First-principles data

With r2SCAN meta-GGA, we obtain for Ag2 Al1 B1 O4 (No. 82) a C$_{V}$,m at 50 K of 37.6 J/(mol K), a C$_{V}$,m at 100 K of 68.0 J/(mol K), a C$_{V}$,m at 200 K of 110.4 J/(mol K), a C$_{V}$,m at 298 K of 138.4 J/(mol K), a C$_{V}$,m at 600 K of 177.6 J/(mol K) and a C$_{V}$,m at 1000 K of 190.4 J/(mol K).
Calculations on ullmannite-type BiIrTe with r2SCAN meta-GGA yield a C$_{V}$,m at 50 K of 27.9 J/(mol K), a C$_{V}$,m at 100 K of 55.2 J/(mol K), a C$_{V}$,m at 200 K of 69.0 J/(mol K), a C$_{V}$,m at 298 K of 72.0 J/(mol K), a C$_{V}$,m at 600 K of 74.1 J/(mol K) and a C$_{V}$,m at 1000 K of 74.7 J/(mol K).
With r2SCAN+U, we obtain for Co1 La2 Ni1 O6 (No. 148) a C$_{V}$,m at 50 K of 32 J/(mol K), a C$_{V}$,m at 100 K of 87 J/(mol K), a C$_{V}$,m at 200 K of 164 J/(mol K), a C$_{V}$,m at 298 K of 202 J/(mol K), a C$_{V}$,m at 600 K of 235 J/(mol K) and a C$_{V}$,m at 1000 K of 244 J/(mol K).
With r2SCAN meta-GGA, we obtain for Tm2Ti2O7 (Fd-3m) a C$_{V}$,m at 50 K of 45 J/(mol K), a C$_{V}$,m at 100 K of 95 J/(mol K), a C$_{V}$,m at 200 K of 172 J/(mol K), a C$_{V}$,m at 298 K of 212 J/(mol K), a C$_{V}$,m at 600 K of 255 J/(mol K) and a C$_{V}$,m at 1000 K of 267 J/(mol K).
With r2SCAN meta-GGA, we obtain for Co3 Fe2 Ge1 (No. 164) a C$_{V}$,m at 50 K of 18.0 J/(mol K), a C$_{V}$,m at 100 K of 71.4 J/(mol K), a C$_{V}$,m at 200 K of 121.8 J/(mol K), a C$_{V}$,m at 298 K of 136.2 J/(mol K), a C$_{V}$,m at 600 K of 146.4 J/(mol K) and a C$_{V}$,m at 1000 K of 148.2 J/(mol K).
With r2SCAN meta-GGA, we obtain for Bi1 In2 O8 Sb1 (No. 65) a C$_{V}$,m at 50 K of 37 J/(mol K), a C$_{V}$,m at 100 K of 100 J/(mol K), a C$_{V}$,m at 200 K of 182 J/(mol K), a C$_{V}$,m at 298 K of 229 J/(mol K), a C$_{V}$,m at 600 K of 277 J/(mol K) and a C$_{V}$,m at 1000 K of 292 J/(mol K).
Calculations on Cu3 Ge4 Na2 O12 (No. 2) with r2SCAN meta-GGA yield a C$_{V}$,m at 50 K of 67 J/(mol K), a C$_{V}$,m at 100 K of 176 J/(mol K), a C$_{V}$,m at 200 K of 317 J/(mol K), a C$_{V}$,m at 298 K of 393 J/(mol K), a C$_{V}$,m at 600 K of 481 J/(mol K) and a C$_{V}$,m at 1000 K of 506 J/(mol K).
Calculations on ordered Cd$_{0.5}$Zn$_{0.5}$Se (No. 156) with r2SCAN+rVV10 yield a C$_{V}$,m at 50 K of 19.6 J/(mol K), a C$_{V}$,m at 100 K of 35.4 J/(mol K), a C$_{V}$,m at 200 K of 45.4 J/(mol K), a C$_{V}$,m at 298 K of 47.8 J/(mol K), a C$_{V}$,m at 600 K of 49.4 J/(mol K) and a C$_{V}$,m at 1000 K of 49.6 J/(mol K).
With r2SCAN+rVV10, we obtain for As1 Ba1 F1 (No. 63) a C$_{V}$,m at 50 K of 27.6 J/(mol K), a C$_{V}$,m at 100 K of 51.3 J/(mol K), a C$_{V}$,m at 200 K of 66.9 J/(mol K), a C$_{V}$,m at 298 K of 71.1 J/(mol K), a C$_{V}$,m at 600 K of 73.8 J/(mol K) and a C$_{V}$,m at 1000 K of 74.4 J/(mol K).
Calculations on NiMn2Ti3(PO4)6 (R3) with r2SCAN+U yield a C$_{V}$,m at 50 K of 83 J/(mol K), a C$_{V}$,m at 100 K of 234 J/(mol K), a C$_{V}$,m at 200 K of 454 J/(mol K), a C$_{V}$,m at 298 K of 587 J/(mol K), a C$_{V}$,m at 600 K of 778 J/(mol K) and a C$_{V}$,m at 1000 K of 846 J/(mol K).
With r2SCAN+U, we obtain for VOF (P21) a C$_{V}$,m at 50 K of 4.8 J/(mol K), a C$_{V}$,m at 100 K of 20.1 J/(mol K), a C$_{V}$,m at 200 K of 45.3 J/(mol K), a C$_{V}$,m at 298 K of 57.9 J/(mol K), a C$_{V}$,m at 600 K of 69.6 J/(mol K) and a C$_{V}$,m at 1000 K of 72.9 J/(mol K).
With r2SCAN meta-GGA, we obtain for 2-MnP4 (P-1) a C$_{V}$,m at 50 K of 5.0 J/(mol K), a C$_{V}$,m at 100 K of 29.5 J/(mol K), a C$_{V}$,m at 200 K of 77.0 J/(mol K), a C$_{V}$,m at 298 K of 98.5 J/(mol K), a C$_{V}$,m at 600 K of 117.5 J/(mol K) and a C$_{V}$,m at 1000 K of 122.0 J/(mol K).
Calculations on sigma-Ni$_{2}$P$_{2}$O$_{7}$ (No. 14) with r2SCAN+U yield a C$_{V}$,m at 50 K of 22 J/(mol K), a C$_{V}$,m at 100 K of 69 J/(mol K), a C$_{V}$,m at 200 K of 139 J/(mol K), a C$_{V}$,m at 298 K of 179 J/(mol K), a C$_{V}$,m at 600 K of 236 J/(mol K) and a C$_{V}$,m at 1000 K of 258 J/(mol K).
With r2SCAN+U, we obtain for Sr2TaVO6 (I4/m) a C$_{V}$,m at 50 K of 36 J/(mol K), a C$_{V}$,m at 100 K of 92 J/(mol K), a C$_{V}$,m at 200 K of 163 J/(mol K), a C$_{V}$,m at 298 K of 198 J/(mol K), a C$_{V}$,m at 600 K of 233 J/(mol K) and a C$_{V}$,m at 1000 K of 243 J/(mol K).
With r2SCAN meta-GGA, we obtain for Cr1 Na1 S1 Se1 (No. 160) a C$_{V}$,m at 50 K of 19.2 J/(mol K), a C$_{V}$,m at 100 K of 54.8 J/(mol K), a C$_{V}$,m at 200 K of 84.0 J/(mol K), a C$_{V}$,m at 298 K of 92.0 J/(mol K), a C$_{V}$,m at 600 K of 97.6 J/(mol K) and a C$_{V}$,m at 1000 K of 99.2 J/(mol K).
Calculations on B7 Cl1 Cr3 O13 (No. 219) with r2SCAN+U yield a C$_{V}$,m at 50 K of 36 J/(mol K), a C$_{V}$,m at 100 K of 101 J/(mol K), a C$_{V}$,m at 200 K of 226 J/(mol K), a C$_{V}$,m at 298 K of 324 J/(mol K), a C$_{V}$,m at 600 K of 485 J/(mol K) and a C$_{V}$,m at 1000 K of 552 J/(mol K).